PET-OMat-S (machine-learned potential) predicts that Pd1 Si1 Sn2 Sr1 (I4mm) has a cell volume (10 atoms) of 240.0 Å³.